DFT results

IrPTe (Pbca)
functional: r2SCAN with spin–orbit coupling
remark: The undoped crystal's own electrons and holes change the coefficient by 10 μV/K or more up to 10¹⁸ per cm³ at 900 K, and the second set's often at heavier doping and lower temperature too. Those values hang on the gap, and on giving electrons and holes the same relaxation time. r2SCAN usually makes a gap too narrow. HSE06 gives these bands a gap of 1.54 eV
Seebeck coefficient S_a of the undoped material at 600 K: 100 μV K⁻¹
thermoelectric power of the undoped crystal parallel to the b axis at 600 K: -159 μV K⁻¹
thermoelectric power of the undoped crystal parallel to the b axis at 900 K: -107 μV K⁻¹
Seebeck coefficient S_c of the undoped material at 600 K: -137 μV K⁻¹
Seebeck coefficient S_c of the undoped material at 900 K: -87 μV K⁻¹

Zn0.1875Cd0.8125Se/Hg0.3125Cd0.1875Mg0.5Se heterojunction, pseudomorphic on Zn0.125Cd0.875Se(001)
functional: HSE06 with spin–orbit coupling
conduction band offset E_c(second layer) − E_c(first layer): 0.0600 eV
valence band offset E_v(first layer) − E_v(second layer): 0.160 eV
computed band gap E_g of the first layer: 1.48 eV
computed band gap E_g of the second layer: 1.70 eV

Sn6RhBa2 (P-3m1)
functional: r2SCAN
total DOS at the Fermi energy calculated with SOC: 0.38 per eV per atom

SnAlAu (C2/m)
functional: r2SCAN
Al-site V_zz: -1.44 ×10²¹ V/m²
aluminum electric field gradient (EFG) asymmetry parameter: 0.58
abs(C_Q) for Al: 5.11 MHz
max. NQR freq. (Al): 1.45 MHz
Sn-site V_zz: -1.49 ×10²¹ V/m²
tin electric field gradient (EFG) asymmetry parameter: 0.21

Ga2LaGe2 (P-3m1)
functional: r2SCAN
computed electronic band gap: 0.00 eV

4H-silicon carbide, N_{i}–As_{Si}
functional: HSE06
total magnetic moment in charge state +2: 0 μB
total magnetic moment in charge state +1: 1 μB
total magnetic moment in charge state 0: 0 μB

KNaCuSi4O10 (P-1)
functional: r2SCAN
single-crystal elastic constant C44: 27.0 GPa
single-crystal elastic constant C55: 24.8 GPa
single-crystal elastic constant C66: 30.2 GPa
single-crystal elastic constant C14: -0.1 GPa
single-crystal elastic constant C15: 2.7 GPa
single-crystal elastic constant C16: -13.3 GPa

Zr2HfSe6 (P-31m)
functional: PBE0
computed widest DOS gap near the Fermi level E_F: 1.711 eV
computed gap between the highest occupied and lowest unoccupied levels: 1.711 eV

CuNa2CsS2 (I4/mmm)
functional: r2SCAN+rVV10
DOS effective mass m_d* of the conduction band: 0.37 m_0
effective density of states at the conduction band edge at 300 K: 5.6e+18 cm⁻³
E_CB2 − E_CB1: 1.13 eV
valence-band hole effective mass: 2.2 m_0
hole density-of-states effective mass: 4.7 m_0
effective valence band density of states (300 K): 2.6e+20 cm⁻³

tetragonal perovskite barium titanate, La_{Ti}
functional: DD-RSH-CAM
remark: further charges may be stable; By its imaginary polar vibration the perfect crystal would distort at 0 K, and these numbers are for the undistorted form
ε(-/0) − E_v: 1.06 eV
E_c − ε(-/0): 3.28 eV

BaZrO3/SrSnO3 heterojunction, pseudomorphic on BaSnO3(001)
functional: a dielectric-dependent hybrid with spin–orbit coupling
remark: this method failed a lab check: barrier for electrons
conduction band offset E_c(second layer) − E_c(first layer): -1.554 eV

MoTa3SeS7 (R3m)
functional: r2SCAN+rVV10
logarithmic volume derivative of the magnetic moment: 1.69
hydrostatic bulk modulus: 38.7 GPa